Crystal; Space group; Method; States at the Fermi level [per eV per atom]
Nb2Co2Zn; P4/mbm; r²SCAN; 0.40
Y₄SiAsTe₂; P2/m; r²SCAN+rVV10; 0.27